Sc2Mg3 (P4/mmm) by r²SCAN => unit cell volume (Z = 2) 231.1 Å³, volume per atom 23.11 Å³
Cr₂VO₆ (P4₂/mnm, tetragonal) by PBEsol => unit cell volume (18 atoms) 170.1 Å³
Zr₃HfCN₃ (P4mm, tetragonal) by PBEsol => unit cell volume (Z = 1) 95.43 Å³
SiO2 (P6222) by PBE => unit cell volume 126.2 Å³, number of atoms in the cell 9
FeAlSn (I4mm) by r²SCAN => unit cell volume (6 atoms) 94.38 Å³
ZnPt₂Mg (P4/mmm, tetragonal) by PBEsol => unit cell volume 58.11 Å³, number of formula units Z 1, volume per atom 14.53 Å³
Ti₂NdLiO₆ (Pmc2₁, orthorhombic) by r²SCAN => unit cell volume 225.0 Å³, number of atoms in the cell 20
Al₆InAg₃ (P3̄m1, trigonal) by PBEsol => unit cell volume (Z = 1) 172.7 Å³
CoV₂ (I4/mcm, tetragonal) by HSE06 => unit cell volume 146.0 Å³, number of formula units Z 4
selenium (Se) (P3₁21, trigonal) by PBE+D3(BJ) => unit cell volume 72.73 Å³, number of atoms in the cell 3, volume per atom 24.25 Å³
palladium(II) selenide (PdSe) (P4₂/m, tetragonal) by r²SCAN => unit cell volume 320.8 Å³, number of formula units Z 8, volume per atom 20.05 Å³
Lu₄CGa₂ (I4/mmm, tetragonal) by SevenNet-0 (machine-learned potential) => unit cell volume 322.6 Å³, number of formula units Z 2, volume per atom 23.04 Å³
Be₇Co₃Si₂ (I4/mmm, tetragonal) by r²SCAN => unit cell volume (Z = 2) 214.6 Å³
CuRh (Pmmn, orthorhombic) by PBEsol => unit cell volume (Z = 2) 50.51 Å³, volume per atom 12.63 Å³
Na2BaUOS4 (Immm) by r²SCAN => unit cell volume (Z = 2) 430.4 Å³
Sr₃LaC₂N₄F₅ (P1, triclinic) by r2SCAN+rVV10 => unit cell volume 243.9 Å³, number of atoms in the cell 15